* CsI in Fm-3m: r2SCAN cell volume (8 atoms) 473.3 Å³
* CsLiGaF5 in C2/c: r²SCAN+rVV10 cell volume 470.7 Å³, number of formula units Z 4, volume per atom 14.71 Å³
* stannic sulfide (SnS2) in Fd-3m: optB88-vdW cell volume (Z = 16) 1148 Å³
* osmium diantimonide (OsSb2) in Pnnm: r2SCAN cell volume 130.1 Å³, number of formula units Z 2
* NbCd3 in Pm-3m: r2SCAN cell volume (4 atoms) 77.95 Å³
* elemental gallium (Ga) in Fm-3m: LAK cell volume (4 atoms) 74.05 Å³
* Ga2B2AsPSb2 in Pm: PBE cell volume 163.3 Å³, number of formula units Z 1
* antiperovskite Y3TlC in Pm-3m: PBEsol cell volume (5 atoms) 114.4 Å³
* Hf2ZrTi3H6 in Pm: PBE cell volume 136.9 Å³, number of atoms in the cell 12, volume per atom 11.40 Å³
* InAlNSb in R3m: PBE cell volume (hexagonal axes) 267.2 Å³, number of formula units Z 3
* magnesium metastannate (MgSnO3) in R32: r2SCAN cell volume (hexagonal axes, 30 atoms) 337.4 Å³
* caesium tellurite (Cs2TeO3) in P321: MACE-MPA-0 (machine-learned potential) cell volume (Z = 2) 338.9 Å³